## ordered Ba0.5Sr0.5Sb2 [No. 6]
r2SCAN+rVV10 results
shear modulus: 17.5 GPa
Young's modulus: 45.2 GPa
Poisson ratio: 0.29
density: 5.87 g/cm³
hydrostatic bulk modulus: 34.2 GPa
universal anisotropy index: 1.7

## SnTaHfSe6 [No. 8]
HSE06+D3(BJ) results
density of states within about 0.2 eV of the Fermi level: 0.160 states/eV per atom

## YDyS2Br2 [No. 25]
HSE06 results
remark: 4f levels left out
theoretical least direct gap: 3.80 eV

## Cu6Pt2Pd [No. 166]
r2SCAN results
states at Fermi level with spin-orbit coupling: 0.38 per eV per atom

## WY6O12 [No. 148], C_O, 18f site at (0.04, 0.18, 0.89), most favorable growth conditions for the defect
r2SCAN with HSE06 band edges results
remark: further charges may be stable
formation energy with Fermi level at valence band top (charge -2): 9.71 eV

## PrRbSe2 [No. 166], external pressure of 1 GPa
r2SCAN results
mean Fermi velocity: 0.604 10⁵ m/s
spin polarisation near the Fermi level: 100 %
largest spin moment on one atom: 1.878 μB

## Nb3HfO6 [No. 148], T = 300 K
r2SCAN results
median free path (heat carriers): 140 nm
median speed (heat carriers): 3.3 km/s
median lifetime (heat carriers): 39 ps

## ZrO2/crystalline ScVC2 interface, with 2 O/nm² at the interface
r2SCAN with HSE06 band edges results
remark: a learned potential made the glass; doubtful
hole barrier: 4.327 eV

## SrMgO2 [Pnma], electrons
HSE06+SOC results
Seebeck coefficient at 300 K (doping 1e+18 per cm³): -366 μV/K
Seebeck coefficient at 300 K (doping 1e+19 per cm³): -180 μV/K
Seebeck coefficient at 300 K (doping 1e+20 per cm³): -52 μV/K

## CsCl-type ZnY
r2SCAN results
plasma energy: 4.5 eV
root mean square Fermi speed: 0.44 ×10⁶ m/s
coupling weighted logarithmic mean phonon energy: 13 meV
coupling weighted root mean square phonon energy: 14 meV
lambda times mean square phonon energy: 110 meV²
phonon energy below which half of lambda lies: 14 meV

## SnPtY(10-10) surface [No. 189], outermost layer Y, subsurface Pt
r2SCAN results
surface energy: 1.36 J/m²

## monolayer GaTe on PdTe2
r2SCAN+rVV10 results
unrelaxed work of separation: 0.325 J/m²
spacing: 3.19 Å
work function of the contact: 4.80 eV
change of vacuum level on adding the sheet: -0.223 eV

## SrCa2LaIr [P4/mmm]
r2SCAN results
bulk modulus: 35 GPa

## LiCu2BP2O8(OH)2 [C2/c]
r2SCAN+U results
site moments (Cu): 0.75 μB

## Ge33.33O66.67 glass, Bi_Ge, site-to-site average
HSE06 results
remark: this method failed its lab check; a learned potential made the glass; often metastable
transition level above valence band (-1/-2): 6.24 eV
transition level below conduction band (-1/-2): -0.98 eV

## AgLaCaF6 [No. 143]
r2SCAN results
mean phonon frequency (Ag): 76 cm-1
mean phonon frequency (Ca): 206 cm-1
mean phonon frequency (La): 150 cm-1
mean phonon frequency (F): 257 cm-1

## Al2GaCsCl8 [No. 148]
r2SCAN+SOC results
r2SCAN gap with the coupling: 4.83 eV

## Sn2Cd2SbAs3 [No. 5], conduction electrons
r2SCAN+SOC results
remark: The undoped crystal's own electrons and holes change the coefficient by 10 μV/K or more up to 10¹⁸ per cm³ at 300 K, up to 10¹⁸ at 600 K and up to 10¹⁹ at 900 K, and the second set's often at heavier doping and lower temperature too. Those values hang on the gap, and on giving electrons and holes the same relaxation time. r2SCAN usually makes a gap too narrow. HSE06 gives these bands a gap of 0.11 eV
Seebeck coefficient at 300 K (doping 1e+18 per cm³): -88 μV/K
Seebeck coefficient at 300 K (doping 1e+19 per cm³): -38 μV/K

## IrCa4Ge [No. 15]
r2SCAN results
net spin moment (with spin-orbit coupling): 0.31 μB per formula unit

## Sb2Te [No. 63]
PBEsol+SOC results
highest phonon energy: 18 meV

## BeHgTe2 [No. 33]
r2SCAN+rVV10 results
rms displacement at 298 K (Hg, a): 0.154 Å
rms displacement at 298 K (Hg, b): 0.149 Å
rms displacement at 298 K (Hg, c): 0.143 Å
rms displacement at 298 K (Be, a): 0.117 Å
rms displacement at 298 K (Be, b): 0.117 Å
rms displacement at 298 K (Be, c): 0.115 Å

## In3S4 [No. 141], W_In (6-fold site), 1 out of 12
MACE-MPA-0 (machine-learned potential) results
remark: doubtful
substitution energy: 1.11 eV

## MnF5 [No. 4]
HSE06 results
sizes of the largest moments within atomic spheres (Mn): 1.83 μB
sizes of the largest moments within atomic spheres (F): 0.11 μB

## Sc2ZnAl3 [R-3m]
r2SCAN results
elastic constant (C11): 192 GPa
elastic constant (C12): 41.9 GPa
elastic constant (C13): 44.9 GPa
elastic constant (C33): 196 GPa
elastic constant (C44): 71.3 GPa
elastic constant (C14): -5.2 GPa